DFT results

Formula, Symmetry, Theory, Result
Ti3TcZn2, P4/mmm, r²SCAN, net magnetization 0.0 μB per atom
Pt₅ZnAs, "P4/mmm, no. 123", r²SCAN, heat of formation -0.4 eV per atom